* Rh2Co3Ni (C2/m), -1% uniaxial strain along [001]: PBEsol+DMFT electronic heat capacity coefficient γ 80.64 mJ/(mol K²)